Simulation summary

Calculations on CaNiAl6 [No. 123] with r2SCAN yield a magnitude of C_Q(Ni) of 1.25 MHz and a Ni NQR frequency ν_NQR (highest line) of 0.627 MHz.
Calculations on La2Mn2O3Se2 [I4/mmm] with r2SCAN yield a magnitude of C_Q(Mn) of 64.9 MHz, a Mn NQR frequency ν_NQR (highest line) of 19.5 MHz, a main component V_zz of the EFG tensor at Se of 1.47 ×10²¹ V/m² and a Se quadrupolar asymmetry parameter η_Q of 0.00.
With r2SCAN, we obtain for NiMnPdS4 [No. 74] a magnitude of C_Q(Mn) of 17.0 MHz and a Mn NQR frequency ν_NQR (highest line) of 5.11 MHz.
With r²SCAN+rVV10, we obtain for C6H18N2O6S2Zn [No. 15] a magnitude of C_Q(Zn) of 7.89 MHz, a Zn NQR frequency ν_NQR (highest line) of 2.37 MHz, a main component V_zz of the EFG tensor at S of -21.0 ×10²¹ V/m², a S quadrupolar asymmetry parameter η_Q of 0.13, a magnitude of C_Q(S) of 35.3 MHz and a S NQR frequency ν_NQR (highest line) of 17.7 MHz.
With r²SCAN+rVV10, we obtain for Rb2LiRuBr6 [No. 12] a magnitude of C_Q(Li) of 0.016 MHz, a Li NQR frequency ν_NQR (highest line) of 0.008 MHz, a main component V_zz of the EFG tensor at Ru of 17.2 ×10²¹ V/m², a Ru quadrupolar asymmetry parameter η_Q of 0.36, a magnitude of C_Q(Ru) of 191 MHz and a Ru NQR frequency ν_NQR (highest line) of 55.9 MHz.
Calculations on BaNbS3 [P63/mmc] with r2SCAN yield a magnitude of C_Q(Nb) of 101 MHz, a Nb NQR frequency ν_NQR (highest line) of 16.8 MHz, a main component V_zz of the EFG tensor at S of 0.50 ×10²¹ V/m², a S quadrupolar asymmetry parameter η_Q of 0.29, a magnitude of C_Q(S) of 0.840 MHz and a S NQR frequency ν_NQR (highest line) of 0.426 MHz.
With r2SCAN, we obtain for Pd5In2Ga [No. 55] a magnitude of C_Q(Ga) of 25.1 MHz and a Ga NQR frequency ν_NQR (highest line) of 12.8 MHz.
With r2SCAN, we obtain for LaNiP [No. 194] a magnitude of C_Q(Ni) of 32.1 MHz, a Ni NQR frequency ν_NQR (highest line) of 16.0 MHz, a main component V_zz of the EFG tensor at P of -2.05 ×10²¹ V/m² and a P quadrupolar asymmetry parameter η_Q of 0.00.
With r2SCAN, we obtain for NaH4F5 [No. 88] a magnitude of C_Q(H) of 0.197 MHz and a H NQR frequency ν_NQR (highest line) of 0.148 MHz.
Calculations on ZnTiSb2O6 [No. 6] with r2SCAN yield a magnitude of C_Q(Ti) of 24.8 MHz and a Ti NQR frequency ν_NQR (highest line) of 5.32 MHz.
Calculations on Ba2Au7Ga [No. 115] with r2SCAN yield a magnitude of C_Q(Ga) of 11.7 MHz and a Ga NQR frequency ν_NQR (highest line) of 5.87 MHz.
Calculations on La3N2Cl [P63/mmc] with r2SCAN yield a magnitude of C_Q(Cl) of 5.19 MHz and a Cl NQR frequency ν_NQR (highest line) of 2.59 MHz.